Calculated properties

Cs2B12Br12 (space group R-3) | r²SCAN+rVV10 | energy above the convex hull 13 meV/atom | cohesive energy per atom 4.41 eV/atom | density 3.63 g cm⁻³
zinc vanadium oxide ZnV3O8 (space group Cm) | r²SCAN+U | energy above the convex hull 62 meV/atom | density 4.19 g cm⁻³
NaBS4O14 (space group P2_1/c) | r2SCAN | energy above the convex hull 0.0 meV/atom | cohesive energy per atom 4.46 eV/atom | density 2.25 g cm⁻³
KCaHF2 (space group P4/mmm) | r2SCAN | energy above the convex hull 40 meV/atom | cohesive energy per atom 4.03 eV/atom | density 2.27 g cm⁻³
CaCuTeO5 (space group C2/c) | r²SCAN+U | energy above the convex hull 43 meV/atom | density 5.17 g cm⁻³ | DFT+SOC formation energy -1.698 eV/atom
strontium cerium zirconium nitride Sr3Ce2ZrN6 (space group C2/m) | r2SCAN | energy above the convex hull 9 meV/atom | cohesive energy per atom 5.42 eV/atom | density 6.12 g cm⁻³
RaAl2S4 (space group Cccm) | r²SCAN+rVV10 | energy above the convex hull 0.0 meV/atom | cohesive energy per atom 4.77 eV/atom | density 3.65 g cm⁻³ | DFT+SOC formation energy -1.705 eV/atom
YbMnO3 (space group P63cm) | r²SCAN+U | energy above the convex hull 0.0 meV/atom | density 7.61 g cm⁻³ | DFT+SOC formation energy -2.869 eV/atom
Cs3Sb2I6Cl3 (space group P-3m1) | r²SCAN+rVV10 | energy above the convex hull 16 meV/atom | cohesive energy per atom 2.72 eV/atom | density 4.43 g cm⁻³ | DFT+SOC formation energy -1.235 eV/atom
C4H6CuN8 (space group P2_1/c) | r²SCAN+rVV10 | energy above the convex hull 222 meV/atom | cohesive energy per atom 4.56 eV/atom | density 1.86 g cm⁻³
C20H24As2Cl2O4S4 (space group P-1) | r²SCAN+rVV10 | energy above the convex hull 181 meV/atom | cohesive energy per atom 4.54 eV/atom | density 1.83 g cm⁻³
Cs4MgCdPb2 intermetallic (space group C2/m) | r2SCAN | energy above the convex hull 0.0 meV/atom | cohesive energy per atom 1.66 eV/atom | density 4.65 g cm⁻³ | DFT+SOC formation energy -0.283 eV/atom
TlEuW2O8 (space group C2/c) | r2SCAN | energy above the convex hull 0.0 meV/atom | cohesive energy per atom 6.01 eV/atom | density 8.61 g cm⁻³ | DFT+SOC formation energy -2.416 eV/atom
lanthanum aluminum iodide La3Al2I2 (space group C2/m) | r²SCAN+rVV10 | energy above the convex hull 16 meV/atom | cohesive energy per atom 4.32 eV/atom | density 5.29 g cm⁻³ | DFT+SOC formation energy -1.014 eV/atom
AgIn5Se4S4 (space group P-42m) | r²SCAN+rVV10 | energy above the convex hull 37 meV/atom | cohesive energy per atom 3.47 eV/atom | density 4.99 g cm⁻³
CsIn2CrF6 (space group Pnnm) | r²SCAN+U | energy above the convex hull 56 meV/atom | density 4.41 g cm⁻³